Simulation summary

Formula & Symmetry & Theory & Volume per atom [Å3/atom] \\
\hline
In3Ga4P4As3 & R3m & r2SCAN+rVV10 & 23 \\